Simulation summary

Crystal  Space group  System  Theory  Remark  Surface electron affinity χ [eV]
C30H28CuN8O6S2  P-1  (010) surface, ending in 2 H over 2 C, from the bulk band edges  r2SCAN+rVV10  -  4.19
Cu2WO4  P-1, #2  (001) face, terminated by half a layer of Cu over CuO, from the bulk band edges  r2SCAN  -  4.02
FeAs4  C2/m, #12  (110) face, 10.5 Å thick  r2SCAN  -  4.91
Sr3Cu2O5  Immm, #71  (112) face, terminated by O over Cu, from the bulk band edges  r2SCAN  -  4.00
CsHgFCl2  P21/m  (010) surface, 4.5 Å film  PBEsol  doubtful: the cells may differ in a second way, such as a distortion that only some of them made, so their differences needn't come from the stated change  2.95
germanium(II) fluoride  P212121, #19  (001) face, terminated by F over Ge, from the bulk band edges  r2SCAN+rVV10  -  2.82
GeSi4  I41/amd, #141  (001) face, H-passivated thin film, t = 13.7 Å  MS1  -  3.72
Mg4NiO5  C2/m, #12  (100) face, 17.1 Å thick  HSE06  -  3.62